Calculated properties

HSE06 with spin–orbit coupling predicts that monoclinic As<sub>4</sub>Si<sub>2</sub>Sr<sub>3</sub> in C2/c, monoclinic has a undoped conductivity over relaxation time (900 K) of 0.00092 ×10¹⁸ per Ω m s.
HSE06 with spin–orbit coupling gives orthorhombic CaSSeSn in Pmm2, orthorhombic a undoped conductivity over relaxation time (300 K) of 0.066 ×10¹⁸ per Ω m s, a undoped conductivity over relaxation time (600 K) of 0.58 ×10¹⁸ per Ω m s and a undoped conductivity over relaxation time (900 K) of 1.6 ×10¹⁸ per Ω m s.